{"formula": "Ca2RhGe2", "sg": "C2/m", "xc": "DFT-r2SCAN", "E_hull [meV/atom]": 9, "cohesive energy E_c [eV atom⁻¹]": 4.27, "DOS(E_F) [per eV per atom]": 0.38, "band-structure Sommerfeld coefficient γ_band [mJ/(mol K²)]": 4.45, "calculated density [g/cm3]": 5.07}
{"formula": "Mg3Rh2Au", "sg": "P4/mmm", "xc": "DFT-r2SCAN", "E_hull [meV/atom]": 20, "cohesive energy E_c [eV atom⁻¹]": 3.80, "DOS(E_F) [per eV per atom]": 0.31, "band-structure Sommerfeld coefficient γ_band [mJ/(mol K²)]": 4.38, "calculated density [g/cm3]": 8.48, "formation energy with SOC [eV atom⁻¹]": -0.559}
{"formula": "PdGe4", "sg": "P4/nbm", "xc": "r2SCAN+rVV10", "E_hull [meV/atom]": 253, "cohesive energy E_c [eV atom⁻¹]": 4.06, "DOS(E_F) [per eV per atom]": 0.40, "band-structure Sommerfeld coefficient γ_band [mJ/(mol K²)]": 4.70, "calculated density [g/cm3]": 7.31}
{"formula": "Ba4AgZn", "sg": "P4/mmm", "xc": "r2SCAN+rVV10", "E_hull [meV/atom]": 3, "cohesive energy E_c [eV atom⁻¹]": 2.44, "DOS(E_F) [per eV per atom]": 0.95, "band-structure Sommerfeld coefficient γ_band [mJ/(mol K²)]": 13.44, "calculated density [g/cm3]": 4.69}
{"formula": "Y3RhGa3Ge2", "sg": "P-62m", "xc": "DFT-r2SCAN", "E_hull [meV/atom]": 0.0, "cohesive energy E_c [eV atom⁻¹]": 4.69, "DOS(E_F) [per eV per atom]": 0.25, "band-structure Sommerfeld coefficient γ_band [mJ/(mol K²)]": 5.40, "calculated density [g/cm3]": 6.84}
{"formula": "Ca2MnRh3Ge4", "sg": "P-4m2", "xc": "DFT-r2SCAN", "E_hull [meV/atom]": 117, "cohesive energy E_c [eV atom⁻¹]": 4.59, "DOS(E_F) [per eV per atom]": 0.57, "band-structure Sommerfeld coefficient γ_band [mJ/(mol K²)]": 13.4, "calculated density [g/cm3]": 6.75}
{"formula": "La5Cu2Au5", "sg": "C2/m", "xc": "DFT-r2SCAN", "E_hull [meV/atom]": 42, "cohesive energy E_c [eV atom⁻¹]": 4.42, "DOS(E_F) [per eV per atom]": 0.63, "band-structure Sommerfeld coefficient γ_band [mJ/(mol K²)]": 17.9, "calculated density [g/cm3]": 9.95, "formation energy with SOC [eV atom⁻¹]": -0.732}
{"formula": "VSe5", "sg": "Cmcm", "xc": "r2SCAN+rVV10", "E_hull [meV/atom]": 15, "cohesive energy E_c [eV atom⁻¹]": 3.49, "DOS(E_F) [per eV per atom]": 0.02, "band-structure Sommerfeld coefficient γ_band [mJ/(mol K²)]": 0.36, "calculated density [g/cm3]": 5.17}
{"formula": "Hf4AuSiC2", "sg": "P-6m2", "xc": "DFT-r2SCAN", "E_hull [meV/atom]": 99, "cohesive energy E_c [eV atom⁻¹]": 6.92, "DOS(E_F) [per eV per atom]": 0.42, "band-structure Sommerfeld coefficient γ_band [mJ/(mol K²)]": 8.00, "calculated density [g/cm3]": 12.55, "formation energy with SOC [eV atom⁻¹]": -0.828}
{"formula": "NbMoB3", "sg": "Cmcm", "xc": "DFT-r2SCAN", "E_hull [meV/atom]": 0.0, "cohesive energy E_c [eV atom⁻¹]": 6.80, "DOS(E_F) [per eV per atom]": 0.33, "band-structure Sommerfeld coefficient γ_band [mJ/(mol K²)]": 3.85, "calculated density [g/cm3]": 7.61}
{"formula": "Cs6Au2I2Cl", "sg": "C2/m", "xc": "r2SCAN+rVV10", "E_hull [meV/atom]": 83, "cohesive energy E_c [eV atom⁻¹]": 2.62, "DOS(E_F) [per eV per atom]": 0.05, "band-structure Sommerfeld coefficient γ_band [mJ/(mol K²)]": 1.3, "calculated density [g/cm3]": 4.15, "formation energy with SOC [eV atom⁻¹]": -1.093}
{"formula": "LaSbS", "sg": "P4/nmm", "xc": "r2SCAN+rVV10", "E_hull [meV/atom]": 0.0, "cohesive energy E_c [eV atom⁻¹]": 5.21, "DOS(E_F) [per eV per atom]": 0.09, "band-structure Sommerfeld coefficient γ_band [mJ/(mol K²)]": 0.63, "calculated density [g/cm3]": 6.16, "formation energy with SOC [eV atom⁻¹]": -1.848}
{"formula": "Fe5Rh4Ir", "sg": "P4/mmm", "xc": "DFT-r2SCAN", "E_hull [meV/atom]": 12, "cohesive energy E_c [eV atom⁻¹]": 5.44, "DOS(E_F) [per eV per atom]": 0.84, "band-structure Sommerfeld coefficient γ_band [mJ/(mol K²)]": 19.9, "calculated density [g/cm3]": 10.91, "formation energy with SOC [eV atom⁻¹]": -0.213}
{"formula": "Sr2Ag5Sn3", "sg": "Ibam", "xc": "DFT-r2SCAN", "E_hull [meV/atom]": 45, "cohesive energy E_c [eV atom⁻¹]": 3.09, "DOS(E_F) [per eV per atom]": 0.36, "band-structure Sommerfeld coefficient γ_band [mJ/(mol K²)]": 8.5, "calculated density [g/cm3]": 7.14, "formation energy with SOC [eV atom⁻¹]": -0.319}
{"formula": "BaSr2CaRh", "sg": "P4/mmm", "xc": "DFT-r2SCAN", "E_hull [meV/atom]": 61, "cohesive energy E_c [eV atom⁻¹]": 2.78, "DOS(E_F) [per eV per atom]": 0.55, "band-structure Sommerfeld coefficient γ_band [mJ/(mol K²)]": 6.55, "calculated density [g/cm3]": 3.64}
{"formula": "CeAm2N3", "sg": "Immm", "xc": "DFT-r2SCAN", "E_hull [meV/atom]": 8, "cohesive energy E_c [eV atom⁻¹]": 5.25, "DOS(E_F) [per eV per atom]": 0.89, "band-structure Sommerfeld coefficient γ_band [mJ/(mol K²)]": 12.54, "calculated density [g/cm3]": 11.59, "formation energy with SOC [eV atom⁻¹]": -1.499}
{"formula": "Co2Mn3Cr3O16", "sg": "Cm", "xc": "r2SCAN+U", "E_hull [meV/atom]": 145, "DOS(E_F) [per eV per atom]": 0.28, "band-structure Sommerfeld coefficient γ_band [mJ/(mol K²)]": 15.8, "calculated density [g/cm3]": 4.83}
{"formula": "Ca2MnRuO6", "sg": "P21/c", "xc": "r2SCAN+U", "E_hull [meV/atom]": 0.0, "DOS(E_F) [per eV per atom]": 0.12, "band-structure Sommerfeld coefficient γ_band [mJ/(mol K²)]": 2.9, "calculated density [g/cm3]": 4.96}
{"formula": "CuSbF6", "sg": "R-3", "xc": "DFT-r2SCAN", "E_hull [meV/atom]": 58, "cohesive energy E_c [eV atom⁻¹]": 3.64, "DOS(E_F) [per eV per atom]": 0.17, "band-structure Sommerfeld coefficient γ_band [mJ/(mol K²)]": 3.20, "calculated density [g/cm3]": 4.18, "formation energy with SOC [eV atom⁻¹]": -2.174}
{"formula": "PrRu4B4", "sg": "I41/acd", "xc": "DFT-r2SCAN", "E_hull [meV/atom]": 49, "DOS(E_F) [per eV per atom]": 0.76, "band-structure Sommerfeld coefficient γ_band [mJ/(mol K²)]": 16.02, "calculated density [g/cm3]": 9.12}
{"formula": "La2RhCu4Ga3", "sg": "P-4m2", "xc": "DFT-r2SCAN", "E_hull [meV/atom]": 101, "cohesive energy E_c [eV atom⁻¹]": 4.16, "DOS(E_F) [per eV per atom]": 0.59, "band-structure Sommerfeld coefficient γ_band [mJ/(mol K²)]": 13.8, "calculated density [g/cm3]": 7.77}
{"formula": "LaAuIn3", "sg": "I4mm", "xc": "DFT-r2SCAN", "E_hull [meV/atom]": 0.0, "cohesive energy E_c [eV atom⁻¹]": 3.53, "DOS(E_F) [per eV per atom]": 0.28, "band-structure Sommerfeld coefficient γ_band [mJ/(mol K²)]": 3.30, "calculated density [g/cm3]": 8.87, "formation energy with SOC [eV atom⁻¹]": -0.635}
{"formula": "Ca5Si4", "sg": "C2/m", "xc": "DFT-r2SCAN", "E_hull [meV/atom]": 32, "cohesive energy E_c [eV atom⁻¹]": 3.79, "DOS(E_F) [per eV per atom]": 0.34, "band-structure Sommerfeld coefficient γ_band [mJ/(mol K²)]": 7.20, "calculated density [g/cm3]": 2.31}
{"formula": "VIrGa", "sg": "P-62m", "xc": "DFT-r2SCAN", "E_hull [meV/atom]": 2, "cohesive energy E_c [eV atom⁻¹]": 5.42, "DOS(E_F) [per eV per atom]": 0.32, "band-structure Sommerfeld coefficient γ_band [mJ/(mol K²)]": 2.22, "calculated density [g/cm3]": 12.31, "formation energy with SOC [eV atom⁻¹]": -0.533}
{"formula": "Ba4Sn9Bi3", "sg": "P63/mmc", "xc": "DFT-r2SCAN", "E_hull [meV/atom]": 39, "cohesive energy E_c [eV atom⁻¹]": 3.29, "DOS(E_F) [per eV per atom]": 0.44, "band-structure Sommerfeld coefficient γ_band [mJ/(mol K²)]": 16.6, "calculated density [g/cm3]": 7.05, "formation energy with SOC [eV atom⁻¹]": -0.515}
{"formula": "Cu7Ag2Au2", "sg": "P-1", "xc": "DFT-r2SCAN", "E_hull [meV/atom]": 116, "cohesive energy E_c [eV atom⁻¹]": 3.54, "DOS(E_F) [per eV per atom]": 0.28, "band-structure Sommerfeld coefficient γ_band [mJ/(mol K²)]": 7.4, "calculated density [g/cm3]": 11.31, "formation energy with SOC [eV atom⁻¹]": 0.076}
{"formula": "Li2Cu2PuSe4", "sg": "C2/m", "xc": "DFT-r2SCAN", "E_hull [meV/atom]": 21, "cohesive energy E_c [eV atom⁻¹]": 3.77, "DOS(E_F) [per eV per atom]": 0.31, "band-structure Sommerfeld coefficient γ_band [mJ/(mol K²)]": 6.48, "calculated density [g/cm3]": 6.22, "formation energy with SOC [eV atom⁻¹]": -1.070}
{"formula": "Rh5Sn", "sg": "Cmmm", "xc": "DFT-r2SCAN", "E_hull [meV/atom]": 36, "cohesive energy E_c [eV atom⁻¹]": 5.23, "DOS(E_F) [per eV per atom]": 1.13, "band-structure Sommerfeld coefficient γ_band [mJ/(mol K²)]": 16.02, "calculated density [g/cm3]": 11.98, "formation energy with SOC [eV atom⁻¹]": -0.155}
{"formula": "LaMnRhGe2", "sg": "I-4m2", "xc": "DFT-r2SCAN", "E_hull [meV/atom]": 0.0, "cohesive energy E_c [eV atom⁻¹]": 4.88, "DOS(E_F) [per eV per atom]": 0.43, "band-structure Sommerfeld coefficient γ_band [mJ/(mol K²)]": 5.10, "calculated density [g/cm3]": 7.75}
{"formula": "BaCuZnGe2", "sg": "I-4m2", "xc": "DFT-r2SCAN", "E_hull [meV/atom]": 29, "cohesive energy E_c [eV atom⁻¹]": 3.43, "DOS(E_F) [per eV per atom]": 0.31, "band-structure Sommerfeld coefficient γ_band [mJ/(mol K²)]": 3.70, "calculated density [g/cm3]": 6.60}
{"formula": "Zr5CdPb3", "sg": "P63/mcm", "xc": "DFT-r2SCAN", "E_hull [meV/atom]": 0.0, "cohesive energy E_c [eV atom⁻¹]": 4.57, "DOS(E_F) [per eV per atom]": 0.67, "band-structure Sommerfeld coefficient γ_band [mJ/(mol K²)]": 14.22, "calculated density [g/cm3]": 9.66, "formation energy with SOC [eV atom⁻¹]": -0.365}
{"formula": "Sc2MgGe2", "sg": "P4/mbm", "xc": "DFT-r2SCAN", "E_hull [meV/atom]": 0.0, "cohesive energy E_c [eV atom⁻¹]": 4.27, "DOS(E_F) [per eV per atom]": 0.28, "band-structure Sommerfeld coefficient γ_band [mJ/(mol K²)]": 3.35, "calculated density [g/cm3]": 4.47}